{"formula": "tetragonal Mo2N", "xc": "r2SCAN meta-GGA", "volume of the unit cell (12 atoms) [Å³]": 143.4}
{"formula": "Sr4Sb4BiP3", "sg": "I4mm", "xc": "DFT (PBEsol)", "volume of the unit cell (Z = 2) [Å³]": 718.6}
{"formula": "InAl3Te4", "sg": "P6_3mc", "xc": "r2SCAN meta-GGA", "volume of the unit cell [Å³]": 540.3, "number of formula units Z": 2}
{"formula": "Y4RuNi3", "sg": "I4/mmm", "xc": "r2SCAN meta-GGA", "volume of the unit cell (Z = 4) [Å³]": 615.8}
{"formula": "FeCo4PtNi6", "sg": "Immm", "xc": "PET-OMat-S (machine-learned potential)", "volume of the unit cell (Z = 2) [Å³]": 272.8}
{"formula": "Li2Mn3TeO8", "sg": "P63mc", "xc": "PBE+U", "volume of the unit cell (Z = 2) [Å³]": 314.2}
{"formula": "CuAl2Se4", "sg": "I-42m", "xc": "DFT (PBEsol)", "volume of the unit cell (14 atoms) [Å³]": 316.5}
{"formula": "WO3", "sg": "P-42_1m", "xc": "DFT (PBEsol)", "volume of the unit cell (Z = 4) [Å³]": 223.3}